Calculated properties

CdInBr2F (space group P21/m) was studied in r2SCAN+rVV10, where its formation energy equals -1.34 eV/atom.
FeSb2 (space group No. 58) (double counting: fixed, bands: r2scan, kelvin: 600) was studied in r2SCAN+DMFT at 600 K with a fixed double counting, where its magnetic ions' share of the states at the poorer edge of the gap by DMFT, taken as 0 if there is no gap or a wide band sets it equals 0.00 %.
Within r2SCAN, SrNi2As4 (space group No. 70) is found to have a density of 5.92 g/cm³, an energy above competing phases of 81 meV/atom, a cohesive energy of 3.73 eV/atom and a states at Fermi level of 0.39 per eV per atom.
Within r2SCAN+rVV10 shifted to the HSE06 gap, TlCu2AsBr6 (space group No. 148) is found to have a refractive index at 589 nm (across c) of 2.80 and a refractive index at 589 nm (along c) of 2.45.
Ba6RhAgAu2 (space group No. 146) was studied in r2SCAN, where its elastic constant (C15) equals 1.8 GPa.
Within r2SCAN+U shifted to the HSE06 gap, Li2GeVO5 (space group P4/nmm) is found to have a refractive index at 589 nm (across c) of 1.82 and a refractive index at 589 nm (along c) of 1.93.
V4SiC2S (space group No. 187) was studied in r2SCAN, where its width of hyperbolic range equals 0.00 eV and its mean interband ε2 from 800 to 2500 nm equals 45.
Within PET-OMAD-S (machine-learned potential), TaNb4Mo (space group No. 65) (-2% uniaxial strain parallel to [100]) is found to have a lowest optical phonon at the zone centre (negative if imaginary) of 108.7 cm⁻¹.
monoclinic ZrO2 (space group P21/c) was studied in r2SCAN, where its density equals 5.78 g/cm³, its energy above competing phases equals -364 meV/atom and its cohesive energy equals 7.53 eV/atom. When ZrO2 (P21/c) is measured, the density is 5.68 g/cm³ (α, monoclinic, 293 K) and the cohesive energy is 7.562 eV per atom (monoclinic, 0 K).
Within r2SCAN+rVV10, Ge2H2Cl4 (space group No. 14) is found to have a volume of 22.9 Å³/atom.
Within r2SCAN, Ti3Co5P4 (space group No. 6) is found to have a plasma frequency of 1.44 eV, a rms Fermi velocity of 1.61 ×10⁵ m/s, a resistivity times mean free path of 41.3 ×10⁻¹⁶ Ω m², a lowest plasma frequency of 1.04 eV, a highest plasma frequency of 1.77 eV and a resistivity times mean free path along best axis of 26.8 ×10⁻¹⁶ Ω m².
Within r2SCAN, YScPdPt (space group Amm2) is found to have a resistivity times mean free path along worst axis of 23.3 ×10⁻¹⁶ Ω m².